Calculated properties

TiRh2Ni (space group P4/mmm), neutral Ni-on-Rh antisite, 32-atom cell
functional: r2SCAN meta-GGA
DOS within ~0.4 eV of E$_{F}$: 0.846 states/eV per atom

HfSn$_{4}$Se$_{9}$Te (space group P3m1)
functional: rVV10
frequency of the lowest Γ-point optical mode (negative values denote imaginary frequencies): 11.99 1/cm

YCu$_{6}$O$_{8}$ (space group Fm-3m)
functional: r2SCAN meta-GGA
principal component of the electric field gradient at the yttrium site: -0.52 ×10²¹ V/m²
asymmetry parameter η of the Y EFG tensor: 0.00
principal component of the electric field gradient at the copper site: -0.96 ×10²¹ V/m²
asymmetry parameter η of the Cu EFG tensor: 0.09
magnitude of the Cu quadrupole coupling constant: 5.12 MHz
highest nuclear quadrupole resonance frequency of copper: 2.56 MHz

KBaP (space group F-43m)
functional: DFT (PBEsol)
remark: doubtful
static k value: 10.7